Computed values

crystal	symmetry	system	theory	remark	result	observed
LuTa<sub>7</sub>O<sub>19</sub>	P-6c2, hexagonal	(0001) facet	r²SCAN	-	specific surface energy 1.56 J/m^2	-
MgCuO2	Cmme	-	GGA-PBEsol	-	atomic volume 9.4 A^3/atom	-
MgTi<sub>2</sub>O<sub>4</sub>	I4<sub>1</sub>/a, tetragonal	-	r2SCAN+U	-	calculated density 3.89 g/cc; decomposition energy (negative if stable) -13 meV/atom	MgTi2O4 (spinel, Fd-3m): density = 4.05 g/cm³ (pycnometry)
SrCd2Ga2	I4/mmm	(110) surface	r²SCAN	-	vacuum work function 3.66 eV	-
TiCo<sub>2</sub>Ir	P4/mmm, tetragonal	-	r²SCAN	-	shear modulus μ 91.1 GPa; Young's modulus (Y) 239 GPa; Poisson's ratio (μ) 0.31; calculated density 11.6 g/cc; bulk modulus 211 GPa; Ranganathan–Ostoja-Starzewski anisotropy index 2.5	-
In<sub>2</sub>GeIBrCl<sub>2</sub>	I4mm, tetragonal	-	r2SCAN+rVV10	-	E_above_hull 168 meV/atom; cohesive energy per atom 2.86 eV atom⁻¹; calculated density 4.34 g/cc; E<sub>form</sub> (SOC) -0.721 eV atom⁻¹	-
RuPt<sub>2</sub>Au	R-3m, rhombohedral	-	r²SCAN	-	Re(ε) at 633 nm -19; imaginary part of the relative permittivity at 633 nm 28	-
Ca<sub>2</sub>Pt<sub>7</sub>GaAs<sub>3</sub>	I-4m2, tetragonal	-	r²SCAN	-	atomic volume 18.0 A^3/atom	-
EuHg<sub>2</sub>In	Fm-3m, cubic	-	r²SCAN	-	λ<sub>dip</sub> (reflectance) 410 nm; minimum reflectance of the dip 46 %	-
Ca<sub>2</sub>PuO<sub>5</sub>	C2/c, monoclinic	-	r2SCAN+U	-	minimum Pu–O interatomic distance 1.98 Å; minimum Ca–O interatomic distance 2.27 Å	-
monoclinic lanthanum tantalate	P2<sub>1</sub>/c, monoclinic	tantalum-site cobalt	r2SCAN with HSE06 band edges	-	emission FWHM at 300 K for hole capture in charge state -3 0.61 eV	-
Mg<sub>2</sub>Rh<sub>5</sub>GaB<sub>2</sub>	P4/mbm, tetragonal	holes	r2SCAN + SOC	The undoped crystal's own electrons and holes change the coefficient by 10 μV/K or more up to 10²¹ per cm³ at 300 K, up to 10²¹ at 600 K and up to 10²¹ at 900 K, and the second set's often at heavier doping and lower temperature too. Those values hang on the overlap, and on giving electrons and holes the same relaxation time. r2SCAN can close a real gap	thermopower S with 1e+18 carriers/cm³ at 300 K 11 μV K⁻¹; thermopower S with 1e+19 carriers/cm³ at 300 K 11 μV K⁻¹; thermopower S with 1e+20 carriers/cm³ at 300 K 11 μV K⁻¹; thermopower S with 1e+21 carriers/cm³ at 300 K 10 μV K⁻¹	-
BaYCo<sub>2</sub>O<sub>5</sub>	P1, triclinic	-	r2SCAN+U	-	Ba 5p electron count per atom (filled states) 5.9; Ba 5p-band center vs. E<sub>F</sub> (occupied states) -12.03 eV; Y 4d electron count per atom (filled states) 1.2; Y 4d-band center vs. E<sub>F</sub> (occupied states) -4.02 eV; Co 3d electron count per atom (filled states) 7.1; Co 3d-band center vs. E<sub>F</sub> (occupied states) -4.05 eV	-
Pb(111) on Ni2Si(100) (Co2Si structure)	-	-	r2SCAN+rVV10	-	separation work 1.78 J/m^2; W<sub>adh</sub> (upper limit 2 × metal surface energy) 0.93 J/m^2; contact angle 0 °; equilibrium interface separation d<sub>eq</sub> 1.84 Å	-
PSe	C2/m, monoclinic	at a temperature of 300 K	r2SCAN+rVV10	-	lattice thermal conductivity (k<sub>L</sub>) 5.1 W/(m K); phonon thermal conductivity of the isotopically pure crystal 5.3 W/(m K); lattice thermal conductivity at a grain size of 100 nm 4.0 W/(m K); lattice thermal diffusivity α<sub>L</sub> 3.4 mm²/s; C<sub>V</sub> per unit volume 1.48 MJ/(m³ K); heat-capacity-weighted relative anharmonic linewidth (% of phonon frequency) 1.6	-
Cu<sub>2</sub>TiF<sub>8</sub>	C2/m, monoclinic	-	r2SCAN+U	-	heat of formation -2.63 eV atom⁻¹	-